Calculated properties

| crystal | space group | case | theory | largest on-site spin moment [μB] |
|---|---|---|---|---|
| HgMnF₂ | C2/m, no. 12 | +3% (001) biaxial strain, out-of-plane dimension fixed | HSE06 | 4.652 |